First-principles data

compound & space group & theory & result \\
\hline
hexagonal iron ruthenium phosphide (FeRuP) & P-62m & r2SCAN & unit cell volume (Z = 3) 115.0 Å³ \\
AuIn3O6 & P-1 & r2SCAN & cell volume V 123.7 Å³; number of formula units Z 1; volume per atom 12.37 Å³ \\
tetragonal Gd$_2$O$_2$Te & I4/mmm & PBEsol & conventional cell volume (10 atoms) 191.7 Å³ \\
orthorhombic GaB$_2$N$_2$P & Fmm2 & r²SCAN+rVV10 & unit-cell volume (Z = 4) 284.2 Å³ \\
tetragonal intermetallic TaRu$_2$RhAl$_2$ & P4mm & r2SCAN & unit cell volume 85.58 Å³; number of formula units Z 1 \\
orthorhombic ordered Sn$_{0.2}$Ge$_{0.4}$Si$_{0.4}$ & Imm2 & r²SCAN-L & volume of the conventional unit cell (20 atoms) 477.7 Å³ \\
orthorhombic palladium nickel germanide (PdNiGe$_2$) & Pmn2$_1$ & PET-OMat-S (machine-learned potential) & conventional cell volume 121.8 Å³; number of formula units Z 2; volume per atom 15.22 Å³ \\
orthorhombic potassium bismuth oxide (K$_6$Bi$_2$O) & Amm2 & r²SCAN+rVV10 & volume of the unit cell (Z = 2) 611.6 Å³ \\
rhombohedral HfSiC$_2$ & R3m & PBEsol & unit-cell volume (hexagonal axes) 621.4 Å³; number of formula units Z 12 \\
tetragonal NaZnCdGaO$_4$ & I-4 & vdW-DF3-opt2 & unit cell volume (16 atoms) 215.8 Å³ \\
dimorphite (As$_4$S$_3$) & - & BEEF-vdW & unit-cell volume 954.2 Å³; number of atoms in the cell 28 \\
cubic cesium silver rhodium chloride (Cs$_2$AgRhCl$_6$) & Fm-3m & OFR2 & unit cell volume (40 atoms) 1010 Å³ \\
monoclinic ordered PbS$_{0.2}$Te$_{0.8}$ & C2/m & r2SCAN & volume of the conventional unit cell (20 atoms) 661.5 Å³ \\
rhombohedral rubidium lead fluoride (Rb$_6$PbF$_{12}$) & R-3 & r2SCAN & unit cell volume (hexagonal axes, 57 atoms) 1282 Å³ \\
NaMgF3 & Pnma & AM05 & cell volume V 231.2 Å³; number of formula units Z 4 \\
nevskite (BiSe) & P-3m1 & LDA & unit cell volume (Z = 6) 338.5 Å³ \\
tetragonal Co$_2$NiPtGe$_2$Si$_2$ & P4mm & PBEsol & conventional cell volume (8 atoms) 101.1 Å³ \\
cubic intermetallic AuCu & P2$_1$3 & PET-MAD-S 1.6 (machine-learned potential) & unit cell volume 119.9 Å³; number of atoms in the cell 8 \\
rhombohedral cobalt iridium boride (CoIr$_2$B$_2$) & R-3m & r2SCAN & volume of the conventional unit cell (hexagonal axes, Z = 3) 158.8 Å³ \\
Pd2Ag2Al & I4/mmm & r2SCAN & unit cell volume (Z = 2) 155.1 Å³; volume per atom 15.51 Å³ \\
tetragonal lanthanum cobalt silicide (LaCo$_4$Si$_4$) & I4/m & PBE & unit cell volume (Z = 2) 259.0 Å³; volume per atom 14.39 Å³ \\
La2RhAu3Zn4 & P-4m2 & r2SCAN & unit cell volume 200.0 Å³; number of formula units Z 1; volume per atom 20.00 Å³ \\
hexagonal strontium iron nitride (Sr$_3$FeN$_3$) & P6$_3$/m & r2SCAN & conventional cell volume 265.2 Å³; number of formula units Z 2; volume per atom 18.94 Å³ \\
tetragonal intermetallic Ti$_4$Mo & I4/m & EAM (force field) & volume of the unit cell 172.4 Å³; number of formula units Z 2 \\
monoclinic In$_4$Se$_5$S & Cm & r²SCAN+D3(BJ) & unit cell volume 509.3 Å³; number of formula units Z 2 \\
tetragonal ordered SnTe$_{0.5}$S$_{0.5}$ & P4/mmm & LDA & volume of the conventional unit cell 108.3 Å³; number of atoms in the cell 4 \\
half-Heusler ScAuSn & F-43m & r2SCAN & unit-cell volume (Z = 4) 269.9 Å³ \\
rhombohedral indium gallium aluminum phosphide (InGa$_2$AlP$_4$) & R3m & r2SCAN & unit-cell volume (hexagonal axes) 1040 Å³; number of formula units Z 6 \\
rock-salt RaO & - & PBEsol & unit cell volume 182.7 Å³; number of formula units Z 4; volume per atom 22.83 Å³ \\
Y4SnPTe2 & Imma & HSE06 & cell volume 891.4 Å³; number of atoms in the cell 32 \\
tetragonal Na$_2$AlBSe$_4$ & I-4 & PBE0 & unit cell volume (16 atoms) 366.7 Å³ \\
tetragonal intermetallic Ag$_{12}$Ga$_3$Sn & P4/mmm & PBEsol & unit-cell volume 269.7 Å³; number of atoms in the cell 16 \\